Simulation summary

| Formula | Symmetry | Theory | Real part of the dielectric constant at a wavelength of 633 nm | Imaginary relative permittivity (2nk) at 633 nm |
|---|---|---|---|---|
| Ba2SrRuO6 | Fm-3m | r²SCAN | 6.8 | 2.8 |
| LaCu2Sb2 | Cmcm | r²SCAN | 3.9 | 16 |
| ZnAu2Sc3 | P4/mmm | r²SCAN | -2.3 | 9.2 |
| NiY6Se3S2 | C2/m | r²SCAN | 1.2 | 6.3 |
| InAu2Y3 | P4/mmm | r²SCAN | -2.0 | 14 |
| Pt2Rh5Ru2 | P-1 | r²SCAN | -36 | 35 |
| MgYB4 | Pbam | r²SCAN | 4.0 | 9.9 |
| Ti2WAl | Fm-3m | r²SCAN | 0.85 | 26 |
| Pt4Rh | I4/m | r²SCAN | -24 | 25 |
| Ga4PdRhSc2 | Amm2 | r²SCAN | -1.8 | 16 |
| Pd8InSb2 | C2/m | r²SCAN | -5.8 | 18 |
| SrBiC2O6 | C2/c | r²SCAN | 1.8 | 0.09 |
| Ca2Ni2Au | Immm | r²SCAN | -0.49 | 15 |
| AlNi2Zr2 | P4/mbm | r²SCAN | 2.7 | 22 |
| Ga4Au2Mg3 | C2/m | r²SCAN | -10 | 29 |
| ScZrMo2C3 | Cm | r²SCAN | 5.1 | 21 |